First-principles data

| formula | symmetry | method | result |
|---|---|---|---|
| Co2Pd | Immm, orthorhombic | MEAM (force field) | unit-cell volume (6 atoms) 74.75 Å³ |
| LiPbF3 | P4mm | r²SCAN+rVV10 | unit cell volume 58.90 Å³; number of atoms in the cell 5 |